compound; space group; method; remark; result
TiNbAl; P63/mmc; LDA; -; conventional cell volume (6 atoms) 95.44 Å³
trigonal Mg3Se2S; No. 164; r2SCAN; -; "cell volume V 117.1 Å³; number of formula units Z 1"
cubic W3Mo; No. 223; OFR2; -; "cell volume V 127.4 Å³; number of formula units Z 2"
tetragonal Ni3Ag3Sn2; No. 115; r2SCAN; -; "unit cell volume 123.5 Å³; number of formula units Z 1"
trigonal HfZrSe4; No. 164; PET-OMAD-S+D3(BJ) (machine-learned potential); -; "conventional cell volume 135.3 Å³; number of formula units Z 1; volume per atom 22.55 Å³"
monoclinic YSc5N6; No. 12; PET-MAD-S 1.6 (machine-learned potential); -; unit cell volume (24 atoms) 284.0 Å³
orthorhombic CaAg5AlGa; No. 63; PET-OMat-S (machine-learned potential); -; cell volume V (32 atoms) 607.5 Å³
Cd3Sb2; P-3m1; SCAN; -; "cell volume 133.7 Å³; number of formula units Z 1"
trigonal TbRh3In2; No. 164; r2SCAN; -; "volume of the unit cell 104.9 Å³; number of atoms in the cell 6"
sphalerite zinc selenide; -; PET-OMat-S+D3(BJ) (machine-learned potential); -; "unit-cell volume (8 atoms) 181.4 Å³; volume per atom 22.67 Å³"
KNa2ZnF5; Immm; r2SCAN; -; conventional cell volume (Z = 2) 246.6 Å³
hexagonal CrN (chromium nitride); No. 194; PBEsol; -; "unit cell volume (8 atoms) 62.87 Å³; volume per atom 7.858 Å³"
orthorhombic SiS2; Ibam; LDA; doubtful: it relaxed to a cell whose proportions differ from the given one's by over 8%; "unit-cell volume 272.2 Å³; number of atoms in the cell 12"
Ca4Al6O13; I-43m; MACE-MPA-0 (machine-learned potential); -; "unit cell volume 702.5 Å³; number of atoms in the cell 46"
1T-niobium ditelluride; -; HSE06+D3(BJ); -; volume of the conventional unit cell (3 atoms) 71.98 Å³
hexagonal TaNb3Cr3; No. 183; PET-OMat-S (machine-learned potential); -; conventional cell volume (7 atoms) 109.3 Å³